Q: What does DFT-r2SCAN give for PdOsSb (F4̄3m)?
A: The unit cell volume (12 atoms) is 223.5 Å³.

Q: What does DFT (LDA) give for In₃Al (Pm3̄m)?
A: The unit-cell volume (4 atoms) is 90.92 Å³ and the volume per atom is 22.73 Å³.

Q: What does DFT (LDA) give for Ni₃CoGeSi₃ (Pm)?
A: The volume of the unit cell is 93.46 Å³ and the number of atoms in the cell is 8.

Task: estimate the MACE-MPA-0 (machine-learned potential) result for SmLaN₂ (P4/mmm).
Answer: unit cell volume (4 atoms) 70.06 Å³ and volume per atom 17.52 Å³

Task: estimate the DFT-PBE result for TiMgN₂ (R3̄m).
Answer: volume of the conventional unit cell (hexagonal axes) 119.3 Å³ and number of formula units Z 3

Task: estimate the optB86b-vdW result for Ba2PbGeO6 (P4/mmm).
Answer: cell volume V 143.7 Å³ and number of formula units Z 1

Task: estimate the MACE-MPA-0 (machine-learned potential) result for Ca3MgO4 (Pm-3m).
Answer: volume of the unit cell (Z = 1) 105.5 Å³

Task: estimate the EAM (force field) result for PtFe₄ (I4/mmm).
Answer: unit cell volume (10 atoms) 116.6 Å³

Q: What does DFT-r2SCAN give for Cd5ZnSSe5 (P3m1)?
A: The volume of the conventional unit cell (Z = 1) is 327.8 Å³.

Q: What does r2SCAN+rVV10 give for NaZnScSe3 (Pnma)?
A: The unit cell volume (24 atoms) is 543.8 Å³ and the volume per atom is 22.66 Å³.

Task: estimate the DFT-PBEsol result for α-quartz SiO₂ (P3₂21).
Answer: cell volume V 115.4 Å³, number of atoms in the cell 9 and volume per atom 12.83 Å³

Task: estimate the DFT-HSE06 result for MoLuO₄F (P2₁/c).
Answer: cell volume 379.7 Å³ and number of formula units Z 4

Q: What does PW91 give for WP (P63mc)?
A: The unit cell volume (4 atoms) is 65.92 Å³.

Task: estimate the EAM (force field) result for AgPd₃Fe (Cmcm).
Answer: unit-cell volume 291.7 Å³ and number of atoms in the cell 20

Q: What does MACE-MPA-0 (machine-learned potential) give for CaSrNb2O6 (P4/mmm)?
A: The unit-cell volume is 133.6 Å³ and the number of formula units Z is 1.

Task: estimate the PET-OMat-S (machine-learned potential) result for cubic SnWO₄.
Answer: unit cell volume 444.3 Å³ and number of formula units Z 4

Task: estimate the DFT (LDA) result for Hf6N2O (P-31m).
Answer: unit cell volume 132.9 Å³ and number of formula units Z 1

Task: estimate the DFT-PBEsol result for Ni₂SnSeS₂ (C2/m).
Answer: conventional cell volume 409.1 Å³ and number of atoms in the cell 24

Q: What does MACE-MPA-0+D3(BJ) (machine-learned potential) give for SnH3BCl5NSi (P21/m)?
A: The unit-cell volume is 518.1 Å³ and the number of formula units Z is 2.

Task: estimate the OFR2 result for PtTe2 (P-3m1).
Answer: unit cell volume 73.99 Å³ and number of formula units Z 1

Q: What does DFT-r2SCAN give for AlIn₄P₂Sb₃ (C2)?
A: The conventional cell volume (20 atoms) is 594.8 Å³ and the volume per atom is 29.74 Å³.

Q: What does DFT-r2SCAN give for Ga₄AgNi₅ (P4/mmm)?
A: The unit cell volume (Z = 1) is 122.9 Å³.

Task: estimate the PBE+D3 result for AuCu3-type Bi₃La.
Answer: cell volume 125.0 Å³ and number of atoms in the cell 4

Task: estimate the DFT-PBEsol result for Sc₂Ge₂O₇ (C2/c).
Answer: unit-cell volume 544.3 Å³, number of formula units Z 4 and volume per atom 12.37 Å³